Simulation summary

Crystal  Symmetry  Theory  Number of electrons in occupied 3d states per V atom  V 3d-band center vs. E$_F$ (occupied states) [eV]  Number of electrons in occupied 3d states per Mn atom  Mn 3d-band center vs. E$_F$ (occupied states) [eV]  Number of electrons in occupied 3d states per Co atom  Co 3d-band center vs. E$_F$ (occupied states) [eV]
VMn3Co4  I4/mmm  r2SCAN  3.9  -2.73  5.8  -2.32  7.8  -2.27